formula & space group & theory & result \\
\hline
CaPd$_{10}$P$_3$ & Fm$\bar{3}$m & DFT-r2SCAN & energy above the convex hull 19 meV atom⁻¹; cohesive energy of the solid 4.43 eV per atom; DOS at the Fermi level 0.22 per eV per atom; Sommerfeld constant without mass enhancement 7.4 mJ/(mol K²); theoretical density 9.00 g/cc \\
Fe$_4$Ni$_{15}$Rh & P4/mmm & DFT-r2SCAN & energy above the convex hull 12 meV atom⁻¹; cohesive energy of the solid 4.79 eV per atom; DOS at the Fermi level 0.77 per eV per atom; Sommerfeld constant without mass enhancement 36.4 mJ/(mol K²); theoretical density 9.12 g/cc \\
LaYNi2 & Amm2 & DFT-r2SCAN & energy above the convex hull 16 meV atom⁻¹; cohesive energy of the solid 4.64 eV per atom; DOS at the Fermi level 0.69 per eV per atom; Sommerfeld constant without mass enhancement 6.52 mJ/(mol K²); theoretical density 6.74 g/cc \\
Sr$_5$Ag$_2$Au & I4/mcm & DFT-r2SCAN & energy above the convex hull 27 meV atom⁻¹; cohesive energy of the solid 2.61 eV per atom; DOS at the Fermi level 0.57 per eV per atom; Sommerfeld constant without mass enhancement 10.80 mJ/(mol K²); theoretical density 5.09 g/cc; E$_{form}$ (SOC) -0.345 eV per atom \\
K3Cu2PdBr9 & P-3m1 & r2SCAN+rVV10 & energy above the convex hull 16 meV atom⁻¹; cohesive energy of the solid 2.95 eV per atom; DOS at the Fermi level 0.26 per eV per atom; Sommerfeld constant without mass enhancement 9.3 mJ/(mol K²); theoretical density 4.46 g/cc \\
YZrAs & I4/mmm & DFT-r2SCAN & energy above the convex hull 76 meV atom⁻¹; cohesive energy of the solid 5.36 eV per atom; DOS at the Fermi level 0.80 per eV per atom; Sommerfeld constant without mass enhancement 5.64 mJ/(mol K²); theoretical density 6.36 g/cc \\
LaAg6Zn2 & P4/mmm & DFT-r2SCAN & energy above the convex hull 26 meV atom⁻¹; cohesive energy of the solid 2.83 eV per atom; DOS at the Fermi level 0.43 per eV per atom; Sommerfeld constant without mass enhancement 9.18 mJ/(mol K²); theoretical density 8.80 g/cc \\
Ca2InAl & P4/mmm & DFT-r2SCAN & energy above the convex hull 72 meV atom⁻¹; cohesive energy of the solid 2.93 eV per atom; DOS at the Fermi level 0.47 per eV per atom; Sommerfeld constant without mass enhancement 4.40 mJ/(mol K²); theoretical density 3.42 g/cc \\
Cr$_4$RhIr$_7$ & P$\bar{1}$ & DFT-r2SCAN & energy above the convex hull 79 meV atom⁻¹; cohesive energy of the solid 5.93 eV per atom; DOS at the Fermi level 0.77 per eV per atom; Sommerfeld constant without mass enhancement 21.8 mJ/(mol K²); theoretical density 16.66 g/cc; E$_{form}$ (SOC) -0.164 eV per atom \\
Co3Ni2 & R-3m & DFT-r2SCAN & energy above the convex hull 31 meV atom⁻¹; cohesive energy of the solid 4.69 eV per atom; DOS at the Fermi level 0.89 per eV per atom; Sommerfeld constant without mass enhancement 10.50 mJ/(mol K²); theoretical density 9.17 g/cc \\
Ag$_6$SeF$_5$ & C2/m & DFT-r2SCAN & energy above the convex hull 24 meV atom⁻¹; cohesive energy of the solid 3.01 eV per atom; DOS at the Fermi level 0.52 per eV per atom; Sommerfeld constant without mass enhancement 14.6 mJ/(mol K²); theoretical density 7.41 g/cc \\
TiTa$_2$W & P4/mmm & DFT-r2SCAN & energy above the convex hull 51 meV atom⁻¹; cohesive energy of the solid 7.15 eV per atom; DOS at the Fermi level 0.97 per eV per atom; Sommerfeld constant without mass enhancement 9.20 mJ/(mol K²); theoretical density 14.39 g/cc; E$_{form}$ (SOC) -0.010 eV per atom \\
Hf$_3$Ag$_4$ & I4/mmm & DFT-r2SCAN & energy above the convex hull 27 meV atom⁻¹; cohesive energy of the solid 4.43 eV per atom; DOS at the Fermi level 0.32 per eV per atom; Sommerfeld constant without mass enhancement 5.32 mJ/(mol K²); theoretical density 12.12 g/cc; E$_{form}$ (SOC) -0.068 eV per atom \\
ZrNiRhCu & Pmmm & DFT-r2SCAN & energy above the convex hull 19 meV atom⁻¹; cohesive energy of the solid 5.42 eV per atom; DOS at the Fermi level 0.22 per eV per atom; Sommerfeld constant without mass enhancement 2.12 mJ/(mol K²); theoretical density 9.37 g/cc \\
Y5Zr3Ni16As12 & P-62m & DFT-r2SCAN & energy above the convex hull 0.0 meV atom⁻¹; cohesive energy of the solid 4.96 eV per atom; DOS at the Fermi level 0.50 per eV per atom; Sommerfeld constant without mass enhancement 42.1 mJ/(mol K²); theoretical density 7.79 g/cc \\
Ti$_4$Cr$_2$In$_5$ & P2/m & DFT-r2SCAN & energy above the convex hull 111 meV atom⁻¹; cohesive energy of the solid 3.53 eV per atom; DOS at the Fermi level 0.45 per eV per atom; Sommerfeld constant without mass enhancement 11.6 mJ/(mol K²); theoretical density 6.91 g/cc \\